Simulation summary

Bi3SbSe6 (P2_1/m, No. 11), V_Bi, 2e site at (0.42, 0.25, 0.85), most favorable growth conditions for the defect / r2SCAN+rVV10 with HSE06 band edges / formation energy with the Fermi level at midgap 0.92 eV
WAl3 (I4/mmm, No. 139) / r²SCAN / formation enthalpy -0.13 eV atom⁻¹
In2PaI4Cl2 (C2/m, No. 12) / r2SCAN+rVV10 shifted to the HSE06 gap / direct absorption onset at α = 1 μm⁻¹ 4.19 eV / computed absorption edge offset above Eg 1.27 eV / direct absorption onset at α = 10 μm⁻¹ 5.04 eV / α_direct at λ = 589 nm 0.00 per μm / ideal PCE at 0.5 μm absorber thickness (direct transitions only) 1.1 %
SrCaNCl (P-3m1) / r²SCAN / static dielectric constant κ 13.3
Zn3Mg2STe4 (R3m) / r2SCANh / computed band gap 1.45 eV
NaCaLaF6 (P3), -3% biaxial strain in the (0001) plane, other dimensions held / AM05 / computed minimum direct energy gap 6.872 eV
Cs2SrCaCl6 (Fm-3m, No. 225) / HSE06 (remark: without LO-TO splitting) / highest-frequency Γ mode without LO–TO splitting 262 cm⁻¹
Y2MnFeCl2 (P3m1, No. 156) / r2SCAN+rVV10 / volume 22.4 Å^3/atom
La2MgZr (P4/mmm, No. 123) / r²SCAN / computed band gap 0.00 eV
Pd2Ge (P4/nmm, No. 129) / r²SCAN / g(EF) 0.18 per eV per atom
MnAl0.75Ir0.25 (P4/mmm), random alloy / r²SCAN / mean Mn–Al NN distance 2.69 Å / mean Mn–Ir NN distance 2.70 Å / average Al–Al nearest-neighbor distance 2.80 Å / mean Al–Ir NN distance 2.70 Å / average Ir–Ir nearest-neighbor distance 2.84 Å
LuAl3C3 (P6_3/mmc, No. 194) / HSE06+SOC / S (undoped, τ ∝ 1/DOS, 600 K) 153 μV K⁻¹ / S (undoped, τ ∝ 1/DOS, 900 K) 71 μV K⁻¹
LaRhGa4 (Cmcm, No. 63) / r²SCAN / absorption cross section per particle volume (C_abs/V) for a small sphere immersed in water, 400 to 700 nm 16 μm²/μm³ / absorption cross section per particle volume (C_abs/V) for a small sphere immersed in water, 700 to 1350 nm 3.9 μm²/μm³
BaLaPd4 (F-43m) / r²SCAN / interband contribution to ε2 at 0.5 eV 21 / interband contribution to ε2 at 0.75 eV 15 / interband contribution to ε2 at 1 eV 30 / interband contribution to ε2 at 1.25 eV 35 / interband contribution to ε2 at 1.5 eV 20 / interband contribution to ε2 at 2 eV 18
TaNiCuAl (F-43m, No. 216) / PBEsol+DMFT / largest paramagnetic-state d-shell local moment at long times 0.032 Bohr magnetons / max. instantaneous d moment 1.017 Bohr magnetons / quasiparticle mass enhancement 1.092
C11H8Br3O7Re (P-1, No. 2) / r2SCAN+rVV10 / electron effective mass m* along a direction tilted 17° from the reciprocal axis a* 12 mₑ / electron effective mass along an axis tilted 17 degrees from [1−1−1] 30 mₑ
MnP5O15 (P2_1/m, No. 11) / HSE06 / computed lowest direct bandgap 2.19 eV
Ba5Ga6O14 (Cmc2_1, No. 36) / r²SCAN / max. EO coefficient rij 0.54 pm/V / largest product of the cubed refractive index and the Pockels coefficient 3.37 pm/V / maximum electro-optic figure of merit n³r/ε (ε along the field) 0.36 pm/V
EuCrF6 (Fm-3m, No. 225) / r2SCAN+U / energy above the convex hull 59 meV/atom / density 3.73 g/cm^3
Ta4Nb4CoRu (Cmmm, No. 65) / r²SCAN / volume 16.8 Å^3/atom
a-HfSiAlOxNy (Hf:Si:Al = 67:28:5, O:N = 50:50) / r2SCAN+rVV10 (remark: a learned potential made the glass) / constant-volume specific heat (harmonic approximation, 500 K) 0.360 J/g·K / constant-volume specific heat (harmonic approximation, 600 K) 0.376 J/g·K
zinc oxide (10-10)/silicon carbide (111)B [F-43m] interface / r2SCAN+rVV10 / work of interfacial separation 3.58 J/m^2 / minimum interfacial distance 1.66 Å / interfacial dipole -0.92 eV
NaTlB2Cl8 (R-3) / r2SCAN+rVV10 / electron occupation of the 6s subshell per thallium atom 2.0 / occupied Tl 6s band center relative to the valence band maximum -2.20 eV / electron occupation of the 6p subshell per thallium atom 0.7 / electron occupation of the 2p subshell per boron atom 2.1 / electron occupation of the 3p subshell per chlorine atom 5.3 / occupied Cl 3p band center relative to the valence band maximum -1.70 eV
MgZnSi (P63/mmc) / PBEsol / DOS within ~0.2 eV of EF 0.204 states/eV per atom / G_VRH 26.49 GPa / isotropic Young's modulus in the Voigt–Reuss–Hill (VRH) scheme 69.69 GPa / elastic stiffness coefficient c11 151.1 GPa / elastic stiffness coefficient c12 70.27 GPa / elastic stiffness coefficient c13 38.87 GPa